Simulation summary

crystal & symmetry & system & method & remark & result \\
\hline
As$_5$Se$_8$ & #216 & - & r²SCAN+rVV10 & - & volume 26 Å³/atom \\
Ag$_2$GeS$_3$ & #14 & - & DFT (r2SCAN) & - & electrons per atom (filled shells, Ag 4d) 9.8; band centre from the valence band top (filled shells, Ag 4d) -3.12 eV; electrons per atom (filled shells, Ge 4s) 1.2; band centre from the valence band top (filled shells, Ge 4s) -10.39 eV; electrons per atom (filled shells, Ge 4p) 2.2; electrons per atom (filled shells, S 3p) 4.7 \\
Sc$_4$Ru$_2$PtSn & #166 & - & DFT (r2SCAN) & - & electrons per atom (filled shells, Sn 5s) 1.4; band centre from the Fermi level (filled shells, Sn 5s) -8.42 eV; electrons per atom (filled shells, Sn 5p) 3.1; band centre from the Fermi level (filled shells, Sn 5p) -3.24 eV \\
Sc2CuB6 & Pbam & - & DFT (r2SCAN) & - & colour CIELAB (L*) 72; colour CIELAB (a*) 0.00; colour CIELAB (b*) 4; colour CIELAB (C*) 4 \\
Ag$_2$InGaO$_4$ & #164 & - & M06-HF & - & median energy of the optical transitions 16.40 eV \\
Y$_{0.967}$Ni$_{0.033}$N & #225 & random mixed crystal & DFT (r2SCAN) & - & mean nearest neighbour distances (Y–N) 2.44 Å; mean nearest neighbour distances (Ni–N) 2.47 Å \\
La$_3$Ge$_3$Br$_2$ & #12 & - & r²SCAN+rVV10 & - & unscreened plasma energy of free electrons 1.84 eV; least unscreened plasma energy over polarisations 0.73 eV; lowest plasmon 11.49 eV; sunlight absorbed by an opaque piece 62 %; daylight through a 10 nm film 38 %; width of hyperbolic range 0.00 eV \\
BaAs & P-62m & - & r²SCAN and r²SCAN+rVV10 & - & electronic permittivity 7.30; ionic permittivity 5.57; refractive index 2.70; birefringence 0.451; reflectance below the gap 0.211; electronic polarisability 11.6 Å³ per formula unit \\
Mg$_{17}$IrZn$_{11}$ & #8 & 193Ir Mössbauer resonance & DFT (r2SCAN) & - & isomer shift against Ir metal (Ir) 0.09 mm/s \\
NpFe$_2$Si$_2$ & #139 & - & DFT (r2SCAN) & - & states at Fermi level with spin-orbit coupling 0.54 per eV per atom \\
K4CdAs2 & R-3m & - & HSE06+D3 & - & formation energy -0.5 eV/atom \\
La$_3$Rh$_6$Sb$_2$ & #229 & - & DFT (r2SCAN) & - & states at the Fermi level per eV per atom of its element (La 5d) 0.22; states at the Fermi level per eV per atom of its element (La 4f) 0.073; states at the Fermi level per eV per atom of its element (Rh 4d) 0.57; states at the Fermi level per eV per atom of its element (Sb 5s) 0.013; states at the Fermi level per eV per atom of its element (Sb 5p) 0.41 \\
KNiU$_2$S$_4$ & #63 & - & DFT (r2SCAN) & - & energy above hull 17 meV/atom; cohesive energy 5.14 eV/atom; density 6.39 g/cm³; formation energy with spin-orbit coupling -1.592 eV/atom \\
Al$_2$GeSe & #122 & - & DFT (r2SCAN) & - & bulk over shear modulus 1.77; longitudinal sound speed 5.54 km/s; transverse sound speed 3.14 km/s; mean sound speed 3.49 km/s; Debye temperature 362 K; minimum lattice thermal conductivity 0.80 W/(m K) \\
PbGe$_2$Si$_5$ & #25 & at 6 GPa & GFN1-xTB (tight binding) & - & volume 23 Å³/atom \\
Ge$_3$Sb$_2$O$_9$ & #176 & conduction electrons & r²SCAN+SOC & - & Seebeck coefficient at 600 K (doping 1e+18 per cm³) -667 μV/K; Seebeck coefficient at 600 K (doping 1e+19 per cm³) -468 μV/K; Seebeck coefficient at 600 K (doping 1e+20 per cm³) -272 μV/K; Seebeck coefficient at 600 K (doping 1e+21 per cm³) -91 μV/K \\
Ni$_3$Co$_2$ & #65 & - & PET-OMat-S (machine-learned potential) & - & formation energy 0.1 eV/atom \\
CaAgIn$_3$ & #107 & - & DFT (r2SCAN) & - & mean Bader charge (Ca) 1.43 e; mean Bader charge (Ag) -0.81 e; mean Bader charge (In) -0.21 e \\
Cs2Mn(SO4)F3 & P21/c & - & r²SCAN+U & - & electron mass (normal to the bc plane) 28 m_e \\
YCuSbO & #129 & - & DFT (r2SCAN) & - & nearest neighbours (Y–O) 2.23 Å; nearest neighbours (Cu–Sb) 2.62 Å \\
MoRh$_3$/GaN(10$\bar{1}$0) interface & - & - & r²SCAN with HSE06 band edges & this method failed its lab check & electron barrier 1.39 eV; hole barrier 1.76 eV \\
InGa$_4$P$_4$Sb & #160 & +6.75% shear strain between [11-20] and [1-100] & DFT (r2SCAN) & - & lowest optical phonon at the zone centre (negative if imaginary) 39.05 cm⁻¹ \\
Sr2MnNi3As4 & P-4m2 & - & DFT (r2SCAN) & - & field gradient Vzz (Sr) 0.81 ×10²¹ V/m²; field gradient's asymmetry (Sr) 0.68; quadrupole coupling size (Sr) 5.95 MHz; highest NQR line (Sr) 0.953 MHz; field gradient Vzz (Mn) 1.26 ×10²¹ V/m²; field gradient's asymmetry (Mn) 0.00 \\
UH2Cl2 & R-3m & - & r²SCAN+rVV10 & - & energy above hull 94 meV/atom; cohesive energy 3.95 eV/atom; density 6.40 g/cm³; formation energy with spin-orbit coupling -1.289 eV/atom \\
WMo$_3$VC$_5$ & #38 & - & DFT (PBEsol) & - & density of states within about 0.2 eV of the Fermi level 0.387 states/eV per atom \\
GaAsP (P content 62.5%)/AlP interface, pseudomorphic on Al$_{0.5625}$Ga$_{0.4375}$As(110) & - & - & HSE06+SOC & - & electron barrier from the first layer into the second -0.322 eV; hole barrier from the first layer into the second 0.706 eV; calculated first layer's gap 1.657 eV; calculated second layer's gap 2.041 eV \\
K$_2$Ti(OH)$_6$ & #148 & - & r²SCAN+rVV10 & - & calculated band gap 3.6 eV \\
LiH$_2$PO$_4$ & #33 & - & DFT (r2SCAN) & - & mean phonon frequency (Li) 416 cm-1; mean phonon frequency (H) 1615 cm-1; mean phonon frequency (P) 632 cm-1; mean phonon frequency (O) 508 cm-1 \\
SbAs$_3$Se$_6$ & #11 & - & r²SCAN and r²SCAN+rVV10 & - & highest polar longitudinal frequency 266 cm-1 \\
K5VI8 & Cmmm & - & r²SCAN+U+rVV10 & - & site moments (V) 2.04 μB \\
Na$_3$La$_5$Cl$_{18}$ & #174 & - & r²SCAN+rVV10 & - & electrons per atom (filled shells, La 5d) 1.6; electrons per atom (filled shells, La 4f) 0.2; band centre from the valence band top (filled shells, La 4f) -1.22 eV; electrons per atom (filled shells, Cl 3p) 5.5; band centre from the valence band top (filled shells, Cl 3p) -1.42 eV \\
PbBiVO$_5$ & #12 & H in an interstitial position (H$_{\mathrm{i}}$) & the study of a defect (r²SCAN, against HSE06's band edges, with one trapped carrier's self-interaction removed) & - & defect's formation energy in mid-gap, under the growth that favours it 0.36 eV \\